PBEsol predicts that Sn3NiMn2 (Cmmm) (remark: other calculations of this phase find no net moment) has a total spin moment of 3.9 μB/formula unit. r2SCAN+rVV10 gives TlK2Sb (Fm-3m) a total spin moment of 0.00 μB/formula unit. HSE06 gives In2Sc4O9 (P321) a total spin moment of 0.00 μB/formula unit. optPBE-vdW gives AlGaMn4N2 (P-6m2) (remark: another spin order may be lower) a total spin moment of 6.64 μB/formula unit. r2SCAN predicts that Ba2FeO2F2 (I4/mmm) (remark: another spin order may be lower) has a total spin moment of 3.75 μB/formula unit. r2SCAN+rVV10 gives InY3Br3 (Pm-3m) a total spin moment of 0.00 μB/formula unit. r2SCAN predicts that Ga2Pt2NiMnTi2 (P-4m2) has a total spin moment of 0.65 μB/formula unit. PBEsol predicts that RuFe2Sc3Si3 (Amm2) (remark: another spin order may be lower) has a total spin moment of 0.57 μB/formula unit.